Simulation summary

At the HSE06 level, a Ho-on-Te substitution in paratellurite (tellurium dioxide) (remark: 4f levels left out) shows a (3+/2+) charge transition level above the VBM of 0.31 eV and a (3+/2+) charge transition level below the CBM of 3.85 eV. According to HSE06, Sn on Sb's site in Sb2S3 in C2/m (site 4i at 0.25 0 0.68) has a (+/-) charge transition level above the VBM of 0.51 eV and a (+/-) charge transition level below the CBM of 1.25 eV. At the r2SCAN level, orthorhombic Al10Rh2Ca in Cmcm shows an ε2 at 3 eV excluding the intraband (Drude) term of 19 and an ε2 at 5 eV excluding the intraband (Drude) term of 8.1. At the optB86b-vdW level, orthorhombic ZnY2Te in Cmcm shows a formation enthalpy of -0.89 eV per atom. According to AM05+SOC, tetragonal UAsTe in P4/nmm (+1.5% (001) biaxial strain) has a near-Fermi-level density of states (DOS, window half-width ≈ 0.2 eV) of 1.896 states/eV per atom, a maximum local spin moment of 1.645 Bohr magnetons and a maximum on-site orbital magnetic moment (absolute value) of 2.787 Bohr magnetons. Measurements on unstrained UAsTe (UGeTe type, I4/mmm) find an ordered moment of 1.6 μB (for U). At the r2SCAN level, Ca2MgNi2 in Immm shows a formation enthalpy of -0.09 eV per atom. At the vdW-DF3-opt2 level, Au substituting for Mo in γ-MoC in P-6m2 (1 in 18) shows a near-Fermi-level density of states (DOS, window half-width ≈ 0.4 eV) of 0.295 states/eV per atom. According to r2SCAN, orthorhombic Ag2RuMg8 in Immm has a real part ε1 of the complex permittivity for 633 nm light of -6.0 and an imaginary part of the relative permittivity at 633 nm of 25.